r2SCAN meta-GGA gives MgTiCuIn (P4mm) an absorption of a small sphere in water (400 to 700 nm) of 10 μm²/μm³ and an absorption of a small sphere in water (700 to 1350 nm) of 5.2 μm²/μm³.
r²SCAN+rVV10 predicts that SrPdBi3 (Pmn2_1) has an absorption of a small sphere in water (400 to 700 nm) of 17 μm²/μm³ and an absorption of a small sphere in water (700 to 1350 nm) of 6.2 μm²/μm³.
r2SCAN meta-GGA predicts that Hf2ZrBi (P4/mmm) has an absorption of a small sphere in water (400 to 700 nm) of 11 μm²/μm³ and an absorption of a small sphere in water (700 to 1350 nm) of 4.8 μm²/μm³.
r2SCAN meta-GGA predicts that BaAgZnGe2 (I-4m2) has an absorption of a small sphere in water (400 to 700 nm) of 13 μm²/μm³ and an absorption of a small sphere in water (700 to 1350 nm) of 8.1 μm²/μm³.
r2SCAN meta-GGA predicts that Ba3Hg10In (Immm) has an absorption of a small sphere in water (400 to 700 nm) of 19 μm²/μm³ and an absorption of a small sphere in water (700 to 1350 nm) of 4.6 μm²/μm³.
r2SCAN meta-GGA predicts that Ti2Pd3Au2 (C2/m) has an absorption of a small sphere in water (400 to 700 nm) of 10 μm²/μm³ and an absorption of a small sphere in water (700 to 1350 nm) of 4.4 μm²/μm³.
r2SCAN meta-GGA gives Ba2Pt2Au (C2/c) an absorption of a small sphere in water (400 to 700 nm) of 16 μm²/μm³ and an absorption of a small sphere in water (700 to 1350 nm) of 5.8 μm²/μm³.
r2SCAN meta-GGA gives V6W5Mo (Immm) an absorption of a small sphere in water (400 to 700 nm) of 11 μm²/μm³ and an absorption of a small sphere in water (700 to 1350 nm) of 4.7 μm²/μm³.
r2SCAN meta-GGA gives Ta2NbPt3 (Pmma) an absorption of a small sphere in water (400 to 700 nm) of 13 μm²/μm³ and an absorption of a small sphere in water (700 to 1350 nm) of 3.8 μm²/μm³.
r2SCAN meta-GGA predicts that YAg2Al2 (I4/mmm) has an absorption of a small sphere in water (400 to 700 nm) of 27 μm²/μm³ and an absorption of a small sphere in water (700 to 1350 nm) of 4.8 μm²/μm³.
r2SCAN meta-GGA gives Y5GaSe4 (I4/m) an absorption of a small sphere in water (400 to 700 nm) of 22 μm²/μm³ and an absorption of a small sphere in water (700 to 1350 nm) of 13 μm²/μm³.
r2SCAN meta-GGA gives CaYIr2Ge4 (Immm) an absorption of a small sphere in water (400 to 700 nm) of 15 μm²/μm³ and an absorption of a small sphere in water (700 to 1350 nm) of 7.0 μm²/μm³.